compound; space group; functional; phonon zero-point energy computed with the r2SCAN functional [meV atom⁻¹]; harmonic vibrational entropy at 298 K from r2SCAN [J/(mol K)]
Ag1 In2 Sb1 Te2; I-4m2; r2SCAN, harmonic; 19.4; 283.8